First-principles data

Be<sub>2</sub>CdZn<sub>2</sub>S<sub>5</sub> [R3m, No. 160]
functional: DFT (PBEsol)
unit-cell volume (hexagonal axes): 543.6 Å³
number of formula units Z: 3
volume per atom: 18.12 Å³

Rb3Mn2I2Cl5 [I4/mmm]
functional: r2SCAN+U+rVV10
unit cell volume (24 atoms): 718.8 Å³